DFT results

* AgRb3I2 (I4/mmm, #139): r2SCAN+rVV10 energy above the ground-state hull 102 meV/atom, cohesive energy 2.47 eV atom⁻¹, crystal density 3.57 g/cm^3, formation energy E_f calculated with spin–orbit coupling (SOC) -1.027 eV atom⁻¹
* In2PbNaBr6 (R3, #146): r2SCAN+rVV10 energy above the ground-state hull 106 meV/atom, cohesive energy 2.84 eV atom⁻¹, crystal density 4.60 g/cm^3, formation energy E_f calculated with spin–orbit coupling (SOC) -0.967 eV atom⁻¹